DFT results

r²SCAN predicts that AuCrS₂ [R3̄m] (remark: other calculations of this phase find no net moment) has a magnetic moment of 3.0 μB/formula unit.
PBE predicts that BaTh₂Au₂Si₄ [P6̄m2] has a magnetic moment of 0.00 μB/formula unit.
r²SCAN gives CrAg₃Te₄ [Imm2] (remark: another spin order may be lower) a magnetic moment of 2.20 μB/formula unit.
rVV10 gives vanadyl molybdate (VMoO₅) [P4/n] (remark: in its own antiferromagnetic order) a magnetic moment of 0.00 μB/formula unit.
r2SCAN+SOC predicts that Ni₇Ge [Fm3̄m] has a magnetic moment of 3.66 μB/formula unit.
vdW-DF3-opt2 predicts that SnMo₂O₈ [P2₁/c] has a magnetic moment of 0.00 μB/formula unit.
r²SCAN gives RuIrCo [Imm2] a magnetic moment of 1.36 μB/formula unit.
r2SCAN+U gives Sr₄Cr₃O₉ [P1] a magnetic moment of 0.00 μB/formula unit.